Simulation summary

1. barium copper sulfide fluoride (BaCuSF) (P4/nmm): PET-OMAD-S (machine-learned potential) bulk modulus K 64 GPa
2. zinc-blende gallium(III) antimonide (F-43m), -2.4% biaxial strain parallel to (001): PBEsol bulk modulus K 59 GPa; vs measured: unstrained GaSb (zincblende, F-43m): bulk modulus 56.3 GPa
3. beta′-TaRu: PBE bulk modulus K 254 GPa
4. YCoGa₅ (P4/mmm): r²SCAN bulk modulus K 97 GPa
5. ordered PtSe₀.₅S₀.₅ (P-4m2): r2SCAN+rVV10 bulk modulus K 135 GPa
6. BaPdO₂ (P4/mmm): SevenNet-l3i5 (machine-learned potential) bulk modulus K 94 GPa
7. TiTaB₃ (Cmcm): PBE bulk modulus K 269 GPa
8. CdSiP2 (I-42d): r²SCAN bulk modulus K 83 GPa; vs measured: bulk modulus 97 GPa (chalcopyrite)
9. AlBAs₂ (P-4m2), -1% biaxial strain parallel to (001): PBEsol bulk modulus K 101 GPa
10. lithium hydrogen fluoride (LiHF₂) (R-3m): PBEsol bulk modulus K 53 GPa
11. Rb₂Pd₃Te₄ (Fddd): PET-MAD-S 1.6 (machine-learned potential) bulk modulus K 16 GPa
12. TmIr₃B₂ (P6/mmm): PBE bulk modulus K 252 GPa
13. KLaGeS₄ (P2₁): r²SCAN bulk modulus K 22 GPa
14. ZrTaN2 (P-6m2): r²SCAN bulk modulus K 304 GPa
15. potassium hexafluorophosphate (KPF₆) (R-3): r²SCAN bulk modulus K 22 GPa; vs measured: KPF6 (phase not stated): bulk modulus 15 GPa
16. Ru₅Pt (R32): PBEsol bulk modulus K 340 GPa
17. α-cristobalite-type beryllium difluoride: r²SCAN bulk modulus K 9 GPa; vs measured: BeF2 (amorphous): bulk modulus 19 GPa (adiabatic)
18. PtRh₂O₅ (C2/c): r²SCAN bulk modulus K 216 GPa
19. TaVSi (Pnma): r²SCAN bulk modulus K 221 GPa
20. antifluorite dimagnesium stannide, under 1 GPa pressure: PET-OMAD-S (machine-learned potential) bulk modulus K 46 GPa; vs measured: Mg2Sn (Fm-3m) at ambient pressure: bulk modulus 41.3 GPa (Voigt average from measured stiffnesses)
21. LiLuPb (P-62m): r²SCAN bulk modulus K 54 GPa
22. SnSi3O8 (Immm): PBEsol bulk modulus K 256 GPa
23. NbCoB₂ (Pnma): r²SCAN bulk modulus K 276 GPa
24. TiTaGaC (P6₃mc): r²SCAN bulk modulus K 175 GPa